Simulation summary

| Compound | Symmetry | Case | Method | Remark | Result |
|---|---|---|---|---|---|
| Na2TlNbO4 | I-42m, no. 121 | - | MACE-MPA-0 (machine-learned potential) | doubtful: it relaxed to a cell whose proportions differ from the given one's by over 8% | cell volume per atom 18.0 Å³ per atom |
| Ti | P6/mmm | Sc substituting for Ti (14-fold site), 1 in 36 | r2SCAN+D3(BJ) | - | substitutional energy 0.27 eV |
| (111)-oriented Ba2ZnWO6 surface | Fm-3m, no. 225 | terminated by a half-occupied layer of Zn over BaO3, from the bulk band edges | r²SCAN | - | E_vac − E_VBM 4.79 eV |
| ordered LiNbSe0.5S1.5 | P3m1, no. 156 | - | r²SCAN | - | vibrational free energy at 50 K 47 meV/atom; vibrational free energy at 100 K 46 meV/atom; vibrational free energy at 200 K 36 meV/atom; vibrational free energy at 298 K 16 meV/atom; vibrational free energy at 600 K -84 meV/atom; vibrational free energy at 1000 K -275 meV/atom |
| Mg2NbIr3 | Cmmm, no. 65 | - | r²SCAN | - | stiffness matrix element C44 114 GPa; stiffness matrix element C55 114 GPa; stiffness matrix element C66 51.3 GPa |
| CaTa2O3(PO4)2 | C2/c, no. 15 | T = 600 K | r²SCAN | - | lattice thermal conductivity κL in the a direction 2.3 W m-1 K-1; κL,b 1.4 W m-1 K-1; lattice thermal conductivity along the c axis 2.0 W m-1 K-1 |
| Ce2BiH3 | C2/m, no. 12 | - | r²SCAN | - | cell volume per atom 18.4 Å³ per atom |
| MgAu8Al2 | C2/m, no. 12 | - | r²SCAN | metallic, and in good metals electrons carry most of the heat | bulk modulus divided by modulus of rigidity 4.89; longitudinal wave velocity 3.32 km/s; transverse wave speed cT 1.33 km/s; average elastic wave velocity vm 1.51 km/s; θD 175 K; minimum phonon thermal conductivity 0.51 W m-1 K-1 |